Simulation summary

Si vacancy in delta′-SrSiO3 [P21/c] (site 4e at 0.16 0.09 0.41) was studied in r²SCAN with HSE06 band edges, where its ZPL position for hole capture by a center of charge -2 equals 3.51 eV, its Franck–Condon relaxation energy on hole trapping by the -2 charge state equals 1.58 eV, its ⟨ħω⟩ (h⁺ capture, initial q = -2) equals 55 meV, its ΔE<sub>b</sub> (classical, nonradiative hole capture, q = -2) equals 0.59 eV, its vertical emission energy for radiative hole capture by the -2 state equals 1.93 eV and its free-to-bound emission linewidth at 300 K (hole capture in charge state -2) equals 0.78 eV.